Formula  Space group  Method  Result
SnPdBaSi<sub>2</sub>  I4mm, #107  DFT-LDA  unit cell volume 213.5 Å³; number of atoms in the cell 10; volume per atom 21.35 Å³
GaAlCu<sub>2</sub>O<sub>4</sub>  P-3m1, #164  r2SCAN meta-GGA  cell volume 84.20 Å³; number of formula units Z 1; volume per atom 10.53 Å³
WCo<sub>2</sub>Si<sub>6</sub>  C222, #21  SevenNet-0 (machine-learned potential)  unit cell volume (18 atoms) 240.4 Å³; volume per atom 13.35 Å³
CuPdNiIn  F-43m  DFT (PBE)  unit-cell volume (16 atoms) 235.9 Å³
B<sub>3</sub>N<sub>2</sub>Sb  P31m, #157  rev-vdW-DF2  cell volume V (Z = 1) 82.66 Å³; volume per atom 13.78 Å³
HBO<sub>2</sub>  Pna2<sub>1</sub>, #33  r2SCAN+rVV10  unit cell volume (16 atoms) 107.8 Å³; volume per atom 6.740 Å³
jadeite (NaAlSi2O6)  C2/c  r2SCAN meta-GGA  conventional cell volume 402.0 Å³; number of atoms in the cell 40
AgGaTe2  I-42d  optB88-vdW  unit cell volume 501.8 Å³; number of formula units Z 4
V2Mo3Cr  Cmmm  r2SCAN meta-GGA  unit cell volume (24 atoms) 337.2 Å³
TaSc<sub>2</sub>N<sub>3</sub>  P6<sub>3</sub>/mmc, #194  r2SCAN meta-GGA  volume of the conventional unit cell 130.6 Å³; number of atoms in the cell 12
CdIn2Te2Se2  P1  r2SCAN+rVV10  volume of the unit cell 223.6 Å³; number of atoms in the cell 7; volume per atom 31.94 Å³
MoNbN  I4<sub>1</sub>md, #109  r2SCAN meta-GGA  cell volume (12 atoms) 151.0 Å³